Calculated properties

PET-MAD-S 1.6+D3(BJ) (machine-learned potential) predicts that AgAlSiO4 (I-4) has a conventional cell volume of 185.7 Å³, a number of atoms in the cell of 14 and a volume per atom of 13.26 Å³. rev-vdW-DF2 gives SiBrCl2 (C2/m) a unit cell volume (16 atoms) of 488.0 Å³ and a volume per atom of 30.50 Å³.